With PET-MAD-S 1.6 (machine-learned potential), we obtain for Ta5V5Ru2 (Pmmm) (1 + 1 superlattice) a shear modulus (VRH average) of 78.28 GPa, a Young's modulus (Voigt–Reuss–Hill average) of 204.9 GPa, a Poisson's ratio (Voigt–Reuss–Hill average) of 0.308, a v_L (polycrystal) of 4.796 km/s, a polycrystalline transverse sound velocity of 2.524 km/s and a Debye temperature (elastic) of 338.2 K.
Calculations on Zr2RuGe (P2_1/m) with SevenNet-0 (machine-learned potential) yield a bulk modulus K of 123 GPa.
Calculations on VMnCo4Si2 (R-3m) with r2SCAN yield a relative change in magnetic moment per unit volumetric strain, (dM/M)/(dV/V) of 0.24 and a modulus of hydrostatic compression of 231 GPa.
With r2SCAN, we obtain for Ca5VP4 (Pmc2_1) a cell volume per atom of 24 A^3/atom.
Calculations on electrons in ThB2O5 (C2/c) with HSE06 + spin-orbit coupling yield a highest power factor normalised by the relaxation time at room temperature of 2.2 ×10¹⁰ W/(m K² s), a highest power factor normalised by the relaxation time at 600 K of 3.8 ×10¹⁰ W/(m K² s) and a highest power factor normalised by the relaxation time at 900 K of 4.5 ×10¹⁰ W/(m K² s).
Calculations on C8H17Cl4N3O4Sn (Ima2) with r²SCAN+rVV10 yield a ΔH_f of -0.6 eV atom⁻¹.
With r2SCAN, we obtain for ordered BeTe0.6Se0.4 (I-4m2) a mean Be Bader volume of 2.7 Å3, a mean Te Bader volume of 40.5 Å3 and a mean Se Bader volume of 34.3 Å3.
Calculations on Ni2AuZn (I4/mmm) (-1.5% biaxial strain parallel to (001)) with r2SCAN (remark: doubtful: the average over energy may be far from the value at the Fermi level itself, and can even change the other way) yield an electronic density of states near the Fermi level (within about 0.2 eV) of 0.835 states/eV per atom.